Computed values

crystal & space group & functional & result \\
\hline
monoclinic GaAs$_{3}$O$_{9}$ & Cc, monoclinic & r2SCAN & electron Fröhlich coupling constant 1.91; electron polaron binding energy E$_{p}$ 127 meV; electron polaron effective mass 0.69 m_e; hole polaron coupling constant (Froehlich alpha) 6.16; effective longitudinal optical phonon frequency 65 meV \\
tetragonal niobium oxide tribromide (NbOBr$_{3}$) & P$\bar{4}$2$_{1}$m, tetragonal & r²SCAN+rVV10 and r²SCAN & electron Fröhlich coupling constant 3.53; electron polaron binding energy E$_{p}$ 192 meV; hole polaron coupling constant (Froehlich alpha) 2.71; hole polaron binding energy 127 meV; effective longitudinal optical phonon frequency 50 meV \\